DFT results

Al8Ca3Ba (P3m1) by r²SCAN → wavelength (dip in reflectance) 560 nm, reflectance (dip in reflectance) 57 %
Al2Ir2La (P4/nmm) by r²SCAN → wavelength (dip in reflectance) 580 nm, reflectance (dip in reflectance) 51 %
GdB6 (Pm-3m) by r²SCAN → wavelength (dip in reflectance) 590 nm, reflectance (dip in reflectance) 12 %
In9Ag2Y3 (Immm) by r²SCAN → wavelength (dip in reflectance) 520 nm, reflectance (dip in reflectance) 59 %